Computed values

ZrS3 (zirconium trisulfide) in P2_1/m, point defect O_S, crystallographic site 2e at (0.74, 0.25, 0.45), synthesis conditions most favoring the defect | r²SCAN+rVV10 with HSE06 band edges | formation energy with Fermi level at valence band top (charge 0) 1.29 eV
MoTe2 (molybdenum ditelluride) in P-6m2, point defect H_i, Δμ at the growth limit of lowest defect ΔH_f | r²SCAN+rVV10 with HSE06 band edges | formation energy with Fermi level at valence band top (charge +1) 0.49 eV | formation energy with Fermi level at valence band top (charge 0) 1.49 eV | formation energy with Fermi level at valence band top (charge -1) 2.76 eV
tetradymite-type Bi2Te2Se in R-3m, point defect Eu_Bi, Δμ at the growth limit of lowest defect ΔH_f | r²SCAN+rVV10 with HSE06 band edges (remark: further charges may be stable) | formation energy with Fermi level at valence band top (charge 0) 0.69 eV | formation energy with Fermi level at valence band top (charge -1) 0.97 eV | formation energy with Fermi level at valence band top (charge -2) 2.19 eV
SnGe3O8 in Immm, point defect N_O, 4j site at (0.5, 0, 0.31), most favorable growth conditions for the defect | r²SCAN with HSE06 band edges | formation energy with Fermi level at valence band top (charge +1) 2.74 eV | formation energy with Fermi level at valence band top (charge 0) 2.41 eV | formation energy with Fermi level at valence band top (charge -1) 4.69 eV